DFT results

Crystal  Space group  Functional  Result  experimental value
Mg5S4Se  #160  PBEsol  Θ_D (elastic) 319.9 K  -
TiCo2Al5  #10  HSE06  Θ_D (elastic) 558.6 K  -
Mn3SiGe  #166  PET-OMat-S (machine-learned potential)  Θ_D (elastic) 478.2 K  -
Sc2AsSb  #166  MACE-MPA-0 (machine-learned potential)  Θ_D (elastic) 339.3 K  -
Ni2Pt2Al  #12  r2SCAN  Θ_D (elastic) 319.6 K  -
Ga4Al3InAs6P2  #8  PET-OMAD-S (machine-learned potential)  Θ_D (elastic) 329.8 K  -
La4AlGa3O12  #2  r2SCAN  Θ_D (elastic) 525.9 K  -
LaSb2O4I  P4/mmm  PBEsol  Θ_D (elastic) 306.7 K  -
InAlPSb  P-4m2  PBEsol  Θ_D (elastic) 281.9 K; direction-averaged hole mass m_h (harmonic mean) 0.135 m₀  -
KAsF4  #5  PBEsol  Θ_D (elastic) 201.0 K  -
InGa2Sb2As  #44  PBEsol  Θ_D (elastic) 249.9 K  -
RbK2I3  #164  PBEsol  Θ_D (elastic) 122.9 K  -
PbGaAlSe4  #125  PBEsol  Θ_D (elastic) 211.8 K  -
WC-type tantalum monocarbide  #187  r2SCAN  Θ_D (elastic) 466.4 K  TaC (NaCl type, Fm-3m): Debye temperature = 572 K (from elastic constants)
AuTeH  P-1  rVV10  Θ_D (elastic) 116.9 K  -
Li5PS  #123  PBEsol  Θ_D (elastic) 654.8 K  -
Sr3S2Te  P-3m1  PBEsol  Θ_D (elastic) 281.0 K  -
PdCd2  #164  HSE06  Θ_D (elastic) 162.8 K  -
SrCaMgSe3  C2/c  PET-OMat-S (machine-learned potential)  Θ_D (elastic) 295.7 K  -
Cs2ZnSnTe3Se  #8  HSE06  Θ_D (elastic) 128.8 K  -
CeNF  R-3m  PBEsol  Θ_D (elastic) 417.8 K  -
AlSnO3  #162  r2SCAN  Θ_D (elastic) 453.1 K  -
CdSbSe2Cl  C2/m  HSE06  Θ_D (elastic) 180.9 K  -
Zn2HfTiN4  P2/m  N12  Θ_D (elastic) 466.7 K  -